DFT results

## VNb4N5 (P-6m2)
HISS results
unit cell volume: 101.4 Å³
number of atoms in the cell: 10

## TiP3N6 (P21)
r²SCAN+rVV10 results
unit cell volume: 420.0 Å³
number of formula units Z: 4
volume per atom: 10.50 Å³

## TiSiC2 (Cm)
DFT (r2SCAN) results
unit cell volume: 187.5 Å³
number of atoms in the cell: 16

## YbAgS2 (I41/amd)
DFT (r2SCAN) results
unit cell volume (16 atoms): 336.5 Å³